First-principles data

Ti-Co-Pd compound Ti₆CoPd [I4/mmm, tetragonal]; PBEsol; volume of the conventional unit cell (16 atoms) 242.3 Å³
Na₂HgSiSeTe₃ [Cm, monoclinic]; PET-OMat-S (machine-learned potential); volume of the conventional unit cell 516.7 Å³; number of atoms in the cell 16; volume per atom 32.29 Å³
Ta-Cr-Co compound Ta₅Cr₄Co [P4/mmm, tetragonal]; PBEsol; volume of the conventional unit cell (Z = 1) 142.4 Å³
Al₅PAs₂Sb₂ [R3m, rhombohedral]; PET-MAD-S 1.6 (machine-learned potential); volume of the conventional unit cell (hexagonal axes) 748.5 Å³; number of atoms in the cell 30
vacancy-ordered double perovskite rubidium hexachlorostannate; SevenNet-0 (machine-learned potential); volume of the conventional unit cell (Z = 4) 1147 Å³
L21 Ru₂TiSn; LDA; volume of the conventional unit cell (Z = 4) 235.5 Å³
Ho₂CTe [P6₃/mmc, hexagonal]; r²SCAN+rVV10; volume of the conventional unit cell (8 atoms) 172.9 Å³; volume per atom 21.61 Å³
Mo-W-Al compound MoW₄Al [C2/m, monoclinic]; PBEsol; volume of the conventional unit cell 185.5 Å³; number of formula units Z 2
La-Al compound LaAl [Cmcm, orthorhombic]; r²SCAN+rVV10; volume of the conventional unit cell (16 atoms) 419.8 Å³
cobalt vanadium selenide CoV₂Se₄ [C2/m, monoclinic]; PBEsol; volume of the conventional unit cell (14 atoms) 224.5 Å³; volume per atom 16.03 Å³
RuRhCuSi [F-43m]; r²SCAN; volume of the conventional unit cell (Z = 4) 199.0 Å³
Pb₃Zn₂CdS₃Se₃ [Cm, monoclinic]; MACE-MPA-0 (machine-learned potential); volume of the conventional unit cell (Z = 2) 700.2 Å³
B1 magnesia; PBEsol; volume of the conventional unit cell 74.60 Å³; number of formula units Z 4
hafnium gold mercury carbide Hf₄AuHgC₂ [P6̄m2, hexagonal]; MS-B86bl; volume of the conventional unit cell 133.0 Å³; number of atoms in the cell 8
lead bismuth niobium oxide Pb₂BiNbO₆ [Pmm2, orthorhombic]; MACE-MPA-0 (machine-learned potential); volume of the conventional unit cell 179.8 Å³; number of formula units Z 1
Sr-Cu-Ag-Zn compound Sr₄CuAg₃Zn₂ [Cm, monoclinic]; PBEsol; volume of the conventional unit cell (20 atoms) 510.0 Å³; volume per atom 25.50 Å³
Sc2Ni2Sn [P4/mbm]; r²SCAN; volume of the conventional unit cell 168.2 Å³; number of atoms in the cell 10
strontium magnesium zinc oxide SrMgZn₃O₅ [Cm, monoclinic]; MACE-MPA-0 (machine-learned potential); volume of the conventional unit cell (Z = 2) 237.0 Å³; volume per atom 11.85 Å³
Ta-Nb compound Ta₄Nb₅ [I4/mmm, tetragonal]; r²SCAN; volume of the conventional unit cell (Z = 2) 324.4 Å³; volume per atom 18.02 Å³
yttrium rhodium selenide Y₅RhSe₄ [I4/mmm, tetragonal]; r²SCAN; volume of the conventional unit cell (Z = 2) 479.0 Å³
Zn7Cu3 [C2]; PET-OMat-S (machine-learned potential); volume of the conventional unit cell (20 atoms) 271.8 Å³
Ga4NP2As [P3m1]; WC; volume of the conventional unit cell 150.7 Å³; number of atoms in the cell 8
Ca2OTe [I-42d]; r²SCAN; volume of the conventional unit cell (Z = 4) 391.4 Å³
Cu₂CdSnTe₃S [Cm, monoclinic]; HSE06+D3; volume of the conventional unit cell 425.0 Å³; number of formula units Z 2; volume per atom 26.56 Å³
Lu2Se3 [C2/m]; PBEsol; volume of the conventional unit cell 520.5 Å³; number of atoms in the cell 20
zirconium tungsten selenide ZrW₄Se₁₀ [P3̄m1, trigonal]; GFN1-xTB (tight binding); volume of the conventional unit cell (15 atoms) 287.7 Å³
barium phosphide BaP₃ [C2/m, monoclinic]; r²SCAN+rVV10; volume of the conventional unit cell (Z = 4) 387.2 Å³; volume per atom 24.20 Å³
ReO3-type tungstic oxide; LDA; volume of the conventional unit cell 53.86 Å³; number of formula units Z 1
mercury zinc telluride HgZn₂Te₃ [Imm2, orthorhombic]; GAM; volume of the conventional unit cell 406.3 Å³; number of atoms in the cell 12
orthorhombic germanium monosulfide; r²SCAN+rVV10; volume of the conventional unit cell 168.6 Å³; number of atoms in the cell 8
pyrite-type MgSe₂; r²SCAN+rVV10; volume of the conventional unit cell 267.4 Å³; number of atoms in the cell 12
L12 Cu3Au [Pm-3m]; r²SCAN+D3; volume of the conventional unit cell 50.96 Å³; number of atoms in the cell 4